Simulation summary

PBEsol run on NiHfGe2Si2 [C2] finished: volume of the conventional unit cell (Z = 2) = 182.5 Å³
r²SCAN run on TiMo2In [I4/mmm] finished: volume of the conventional unit cell (64 atoms) = 1155 Å³, volume per atom = 18.05 Å³
MACE-MPA-0 (machine-learned potential) run on barium gallium oxide (Ba3Ga2O6) [I4/mmm] finished: volume of the conventional unit cell = 353.7 Å³, number of formula units Z = 2
r²SCAN run on disilicon dinitride oxide [Cmc2_1] finished: volume of the conventional unit cell = 237.4 Å³, number of atoms in the cell = 20
r²SCAN run on WSr3O4F4 [I-42m] finished: volume of the conventional unit cell (Z = 2) = 381.6 Å³
PET-OMAD-S (machine-learned potential) run on β-tridymite silicon dioxide [P6_3/mmc] finished: volume of the conventional unit cell (Z = 4) = 205.6 Å³
r²SCAN run on Pb6STe5 [C2/m] finished: volume of the conventional unit cell (Z = 2) = 801.7 Å³, volume per atom = 33.41 Å³
r²SCAN run on intermetallic Li4Ag4Au [I4/mmm] finished: volume of the conventional unit cell = 288.0 Å³, number of atoms in the cell = 18
PBEsol run on indium gallium antimonide (In2GaSb3) [Imm2] finished: volume of the conventional unit cell = 390.0 Å³, number of atoms in the cell = 12
r²SCAN run on GeClF [Pnma] finished: volume of the conventional unit cell (Z = 4) = 259.1 Å³, volume per atom = 21.59 Å³
r²SCAN run on zinc lead phosphide (ZnPbP2) [I-42d] finished: volume of the conventional unit cell = 381.9 Å³, number of formula units Z = 4
PBEsol run on MgCoGeO4 [Imma] finished: volume of the conventional unit cell = 287.7 Å³, number of formula units Z = 4
rev-vdW-DF2 run on Y3Ru2In [Cmcm] finished: volume of the conventional unit cell (Z = 4) = 513.6 Å³
r²SCAN run on intermetallic KNa4Au [I4/mcm] finished: volume of the conventional unit cell = 941.3 Å³, number of formula units Z = 4
PBEsol run on TeSe2 [Fdd2] finished: volume of the conventional unit cell = 642.1 Å³, number of atoms in the cell = 24
PET-MAD-S 1.6 (machine-learned potential) run on strontium zirconium titanium oxide (Sr2ZrTiO6) [I4/m] finished: volume of the conventional unit cell = 257.6 Å³, number of formula units Z = 2